Sr2BiNbO6 (P4/mmm) by SevenNet-l3i5 (machine-learned potential) -> unit cell volume (Z = 1) 156.2 Å³